PBEsol+DMFT at 600 K run on BaO6Ru2Sr (I4/mmm), double counting: following, kelvin: 600 finished: magnetic-ion contribution to the states at the poorer edge of the DMFT gap (0 if there is no gap or a wide band sets it) = 0.0 %
PBEsol run on rocksalt scandium arsenide (Fm-3m) finished: density of states N(E) averaged over approximately EF ± 0.4 eV = 0.151 states/eV per atom, VRH shear modulus G = 56.69 GPa, E_Hill = 141.3 GPa, C11 = 212.1 GPa, C12 = 33.30 GPa, C44 = 41.42 GPa
HSE06 run on BaFe2OS2 (Pmmn) finished: calculated minimum direct band gap = 2.96 eV
HSE06 run on InNaO6Se2 (Pnma) finished: calculated band gap Eg = 5.0 eV